BaSiAs<sub>3</sub> in P1, #1 | r2SCAN+rVV10 | band centre from the Fermi level (filled shells, As 4p) -2.83 eV
P2<sub>1</sub>3 CoSi(100) on top of P-4m2 CdZnTe<sub>2</sub>(001) [zincblende (100)] | r2SCAN+rVV10 (remark: this method failed a lab check: work of separation) | work of separation 1.24 J/m²
LaInPO in R-3m, #166 | r2SCAN | mean on site force constant (La) 168 N/m | mean on site force constant (In) 117 N/m | mean on site force constant (P) 131 N/m | mean on site force constant (O) 113 N/m
PdInSn in F-43m, #216 | r2SCAN (remark: metallic, and in good metals electrons carry most of the heat) | bulk over shear modulus 3.01 | longitudinal sound speed 3.88 km/s | transverse sound speed 1.86 km/s | mean sound speed 2.09 km/s | Debye temperature 222 K | minimum lattice thermal conductivity 0.54 W/(m K)
CsInF<sub>4</sub>·2H<sub>2</sub>O in C2/c, #15 | r2SCAN | bulk modulus 26 GPa
orthorhombic RaGdCuSe3 in Cmcm, Mössbauer hyperfine parameters of 155Gd | r2SCAN+rVV10 | isomer shift against a source in SmPd3 (Gd) 0.55 mm/s | quadrupole coupling (Gd) 1.38 mm/s | field gradient Vzz (Gd) 3.14 ×10²¹ V/m² | field gradient's asymmetry (Gd) 0.70
In<sub>3</sub>AlO<sub>6</sub> in Ia-3, #206 | r2SCAN | volume 11.9 Å³ per atom
BeCdHgSe3 in P3m1, +1% biaxial strain in the (0001) plane, other dimensions held | r2SCAN | mean electron effective mass 0.08 electron masses
Zn<sub>2</sub>AlO<sub>2</sub>N in Pca2<sub>1</sub>, #29, (100) facet | r2SCAN | surface energy 1.51 J/m²
(NO2)8Au(PF6)7F6 in Cmmm | HSE06+D3 | calculated band gap with spin-orbit coupling 4.67 eV | density 2.78 g/cm³ | energy above competing phases 8 meV/atom
NbPt9Ga2 in P4/mmm | r2SCAN | mean Bader charge (Nb) 1.77 e | mean Bader charge (Pt) -0.41 e | mean Bader charge (Ga) 0.96 e
PtSO4 in P42/m | r2SCAN | calculated least direct gap with spin-orbit coupling 2.71 eV